First-principles data

## MnCo2Ni5 (space group Fmm2)
MACE-MPA-0 (machine-learned potential) results
unit cell volume: 357.4 Å³
number of atoms in the cell: 32

## TaPt6Ga (space group P4/mmm)
r²SCAN results
unit cell volume: 123.0 Å³
number of atoms in the cell: 8
volume per atom: 15.37 Å³

## CsInAs (space group P4/nmm)
r2SCAN+rVV10 results
unit cell volume: 205.6 Å³
number of atoms in the cell: 6
volume per atom: 34.27 Å³

## litharge (lead(II) oxide)
rev-vdW-DF2 results
unit cell volume (4 atoms): 81.96 Å³

## ordered Rb0.5Li0.5TaO3 (space group Pmm2)
GGA-PBEsol results
unit cell volume: 127.3 Å³
number of atoms in the cell: 10

## CoWO4(CO2) (space group C2/m)
r2SCAN+U+rVV10 results
unit cell volume: 483.5 Å³
number of formula units Z: 4
volume per atom: 13.43 Å³

## ScAsS2 (space group P1)
GGA-PBEsol results
unit cell volume (8 atoms): 182.6 Å³

## cubic titanium tetrabromide
GGA-PBE results
unit cell volume (40 atoms): 1948 Å³

## SnVO2 (space group Cmcm)
r2SCAN+U+rVV10 results
unit cell volume (Z = 4): 252.2 Å³

## LiAl2TaO6 (space group R-3)
MACE-MPA-0 (machine-learned potential) results
unit cell volume (hexagonal axes, 30 atoms): 317.9 Å³
volume per atom: 10.60 Å³

## Ni4ZnAl2Ge (space group I4/mmm)
r²SCAN results
unit cell volume (Z = 2): 188.3 Å³
volume per atom: 11.77 Å³

## CsRb4F5 (space group C2/m)
GGA-PBEsol results
unit cell volume: 458.4 Å³
number of formula units Z: 2
volume per atom: 22.92 Å³

## Pb4Cd2TeSSe4 (space group C2)
HSE results
unit cell volume: 666.5 Å³
number of formula units Z: 2

## Zr2AsTe2 (space group R-3m)
vdW-DF-cx results
unit cell volume (hexagonal axes, 15 atoms): 376.8 Å³

## zero-dimensional perovskite Cs4PbBr6 (space group R-3c)
revTPSS results
unit cell volume (hexagonal axes, Z = 6): 2942 Å³
volume per atom: 44.57 Å³

## terbium(III) sulfide (space group Cmcm)
r²SCAN results
unit cell volume: 462.0 Å³
number of atoms in the cell: 20
volume per atom: 23.10 Å³